Calculated properties

We ran PBEsol on Ca20PbHgSn6As6Se18 [P-31m] and found that its unit cell volume (52 atoms) is 1363 Å³.
When Na5AgTe3 (sodium silver telluride) [#189] is calculated with r2SCAN, the volume of the conventional unit cell (9 atoms) is 296.6 Å³.
When BC2N [#25] is calculated with r2SCANh, the conventional cell volume is 23.28 Å³ and the number of atoms in the cell is 4.
We ran PBEsol+D3 on ZnCd3O4 (zinc cadmium oxide) [#215] and found that its volume of the conventional unit cell is 120.1 Å³ and its number of atoms in the cell is 8.
When W5TaMo3 intermetallic [#44] is calculated with r2SCAN, the conventional cell volume is 289.3 Å³ and the number of formula units Z is 2.
We ran SevenNet-0 (machine-learned potential) on Hf5ZrO6 (hafnium zirconium oxide) [#174] and found that its cell volume V is 151.0 Å³ and its number of formula units Z is 1.
When chalcopyrite CuGaS2 is calculated with PBE+D3, the conventional cell volume is 295.4 Å³, the number of atoms in the cell is 16 and the volume per atom is 18.46 Å³.
When RhZnSn intermetallic [#129] is calculated with r2SCAN, the unit cell volume (Z = 2) is 100.8 Å³.
When L21 Ru2TiSi is calculated with PET-OMATPES (a learned potential that was trained on r2SCAN), at its own relaxed structure and not DFT's, the volume of the unit cell is 212.5 Å³, the number of atoms in the cell is 16 and the volume per atom is 13.28 Å³.
We ran PBEsol on InSn3Bi intermetallic [#11] and found that its conventional cell volume (Z = 2) is 271.9 Å³.
We ran rev-vdW-DF2 on ZrBr2 (zirconium bromide) [#160] and found that its cell volume V (hexagonal axes, 9 atoms) is 222.7 Å³.
When Ba6La2In4O15 [Cc] is calculated with r2SCAN, the volume of the unit cell is 1891 Å³ and the number of formula units Z is 4.
When Mn2Zr2CGe2 [#139] is calculated with MACE-MPA-0 (machine-learned potential), the unit cell volume is 205.2 Å³ and the number of atoms in the cell is 14.
We ran r2SCAN+SOC on NaGaIn2I6 [R-3] and found that its volume of the conventional unit cell (hexagonal axes) is 1193 Å³ and its number of atoms in the cell is 30.
We ran PET-OMAD-S (machine-learned potential) on KNa2Au3Sb2 [R-3m] and found that its volume of the unit cell (hexagonal axes, 24 atoms) is 613.5 Å³ and its volume per atom is 25.56 Å³.
We ran LDA on LaZrBr2 (lanthanum zirconium bromide) [#160] and found that its unit cell volume (hexagonal axes) is 334.3 Å³, its number of atoms in the cell is 12 and its volume per atom is 27.86 Å³.
We ran PBEsol on Cd6SeTe5 [#146] and found that its volume of the unit cell (hexagonal axes) is 1191 Å³, its number of formula units Z is 3 and its volume per atom is 33.09 Å³.
When TaCoCu4 intermetallic [#216] is calculated with HSE06, the unit cell volume is 296.0 Å³, the number of atoms in the cell is 24 and the volume per atom is 12.33 Å³.
When Ra2SrP2O8 [#166] is calculated with PBEsol, the conventional cell volume (hexagonal axes, 39 atoms) is 572.5 Å³.
We ran vdW-DF2 on YZr2Pt3 intermetallic [#123] and found that its unit-cell volume is 127.8 Å³ and its number of atoms in the cell is 6.
We ran HSE06 on SrCaCu2As2 (strontium calcium copper arsenide) [#164] and found that its conventional cell volume (6 atoms) is 127.8 Å³ and its volume per atom is 21.30 Å³.
When CdSnTe2 (cadmium tin telluride) [#156] is calculated with r2SCAN+rVV10, the unit cell volume is 135.7 Å³, the number of atoms in the cell is 4 and the volume per atom is 33.93 Å³.
We ran PBE on GaP [R-3m] and found that its volume of the unit cell (hexagonal axes, 12 atoms) is 253.5 Å³.
When rhombohedral YOF is calculated with SevenNet-l3i5 (machine-learned potential), the unit cell volume (hexagonal axes) is 244.1 Å³ and the number of formula units Z is 6.
When rock-salt ThP is calculated with r2SCAN, the volume of the unit cell (8 atoms) is 202.2 Å³.
When GaSc3N4 [Imma] is calculated with PET-OMat-S (machine-learned potential), the conventional cell volume (32 atoms) is 358.0 Å³.
When IrRhPd2 intermetallic [#12] is calculated with PBEsol, the unit cell volume (Z = 2) is 113.1 Å³ and the volume per atom is 14.13 Å³.
We ran r2SCAN on RbH2Cl3 [#15] and found that its cell volume V is 577.7 Å³ and its number of formula units Z is 4.
We ran LAK on HfZrN2 [P4/mmm] and found that its unit-cell volume (4 atoms) is 48.24 Å³ and its volume per atom is 12.06 Å³.
We ran AM05 on BaHSeBr [#186] and found that its cell volume V (8 atoms) is 245.6 Å³.
We ran r2SCAN+U on LiV2O5 (lithium vanadium oxide) [#129] and found that its cell volume V is 212.5 Å³ and its number of formula units Z is 2.
We ran MACE-MPA-0 (machine-learned potential) on In2AlPAs2 [Imm2] and found that its unit cell volume is 314.3 Å³, its number of formula units Z is 2 and its volume per atom is 26.19 Å³.